DFT results

formula	space group	method	ε″ (interband, 0.5 eV)	ε″ (interband, 0.75 eV)	ε″ (interband, 1 eV)	ε″ (interband, 1.25 eV)	ε″ (interband, 1.5 eV)	ε″ (interband, 2 eV)
strontium platinum gold germanide (Sr3Pt2Au2Ge4)	Immm, no. 71	DFT (r2SCAN)	32	24	24	16	25	9.6